DFT results

Within r²SCAN, Pt<sub>2</sub>TaTi in P4/mmm, tetragonal is found to have a principal EFG component V<sub>zz</sub> at the Ti site of 0.43 ×10²¹ V/m², an asymmetry parameter η of the Ti EFG tensor of 0.00, an absolute value of the nuclear quadrupole coupling constant of titanium of 2.54 MHz, a highest-frequency Ti NQR line of 0.545 MHz and an asymmetry parameter η of the Ta EFG tensor of 0.00.